DFT results

Compound, Space group, Functional, Result
GaScO3, No. 12, MACE-MPA-0 (machine-learned potential), cell volume V (Z = 4) 242.7 Å³
Au6BSn2, No. 225, r2SCAN, cell volume V (36 atoms) 662.5 Å³
ordered Ba0.5Sr0.5Hf0.5Zr0.5O3, No. 216, PBE, cell volume V 586.1 Å³; number of atoms in the cell 40; volume per atom 14.65 Å³
K13Fe4O17, No. 82, r2SCAN+U, cell volume V 1275 Å³; number of formula units Z 2; volume per atom 18.75 Å³
CaY2HfTe6, No. 12, r2SCAN+rVV10, cell volume V 1332 Å³; number of atoms in the cell 40; volume per atom 33.31 Å³
PoTe, No. 154, r2SCAN+rVV10, cell volume V 214.6 Å³; number of atoms in the cell 6
L12 ScRh3, -, BEEF-vdW, cell volume V (Z = 1) 61.34 Å³
WFeIrRh, No. 119, PBEsol, cell volume V (8 atoms) 108.5 Å³
Pt3AgB, No. 156, PBE, cell volume V (Z = 1) 71.85 Å³; volume per atom 14.37 Å³
tungsten disulfide, No. 194, HSE06+D3, cell volume V 100.5 Å³; number of formula units Z 2
tungsten triselenide, No. 57, HSE12, cell volume V 741.6 Å³; number of formula units Z 4
iron(II) tantalate, No. 71, PBE, cell volume V 445.7 Å³; number of atoms in the cell 36; volume per atom 12.38 Å³
CaThSi2, No. 15, r2SCAN, cell volume V (32 atoms) 767.4 Å³
MnNi2Al5, I4/mmm, SOGGA, cell volume V (16 atoms) 206.3 Å³
YAu2Ga2, No. 129, r2SCAN, cell volume V 195.6 Å³; number of atoms in the cell 10
C2H2N2S, No. 62, HSE06+D3(BJ), cell volume V (28 atoms) 399.7 Å³
BaCdAu2Zn, F222, PBEsol, cell volume V 470.5 Å³; number of formula units Z 4; volume per atom 23.53 Å³
cesium lithium sulfate, No. 216, PBEsol, cell volume V (28 atoms) 474.6 Å³
PrRhNiGeSb, No. 129, PET-OMat-S (machine-learned potential), cell volume V 190.5 Å³; number of formula units Z 2
Ti3FeRh2, No. 123, r2SCAN+rVV10, cell volume V (Z = 1) 83.63 Å³
LuPdSi, No. 194, LAK, cell volume V 112.0 Å³; number of atoms in the cell 6
C6H20Br2N2O2, No. 2, r2SCAN+rVV10, cell volume V 281.6 Å³; number of atoms in the cell 32; volume per atom 8.800 Å³
Sr2CoTeO6, I4/m, PBEsol, cell volume V 247.7 Å³; number of formula units Z 2
Au2AgSn, No. 123, TM, cell volume V 74.62 Å³; number of formula units Z 1
Cs4HgF4, No. 139, r2SCAN+rVV10, cell volume V (Z = 2) 508.3 Å³
HfZrNiSi3, No. 38, HSE06, cell volume V (12 atoms) 194.6 Å³
SbRh3, No. 221, BEEF-vdW, cell volume V (4 atoms) 62.72 Å³
CeOS, No. 216, PBE, cell volume V 231.9 Å³; number of formula units Z 4
V2MoO6, No. 12, r2SCAN, cell volume V (Z = 4) 372.6 Å³; volume per atom 10.35 Å³
KLa12Sn2VO24, No. 146, r2SCAN, cell volume V (hexagonal axes) 2089 Å³; number of formula units Z 3; volume per atom 17.41 Å³
CsHfF3, Pm-3m, LDA, cell volume V 80.32 Å³; number of atoms in the cell 5; volume per atom 16.06 Å³
BaCo2Si, No. 59, PBEsol, cell volume V (8 atoms) 158.0 Å³